| Formula | Symmetry | Method | Result |
|---|---|---|---|
| CuGa6Sb7Te8Cl24 | P-1, No. 2 | r²SCAN+rVV10 | calculated direct gap E_g^dir 1.30 eV; calculated E_g^SOC 1.02 eV |
| Ba3P4 | Fdd2 | HSE06 | calculated direct gap E_g^dir 1.09 eV |